Simulation summary

| Formula | Space group | System | Theory | r²SCAN adsorption energy of H [eV] |
|---|---|---|---|---|
| HfFeSi (101) surface | #62 | slab: large | DFT-r2SCAN | -1.299 |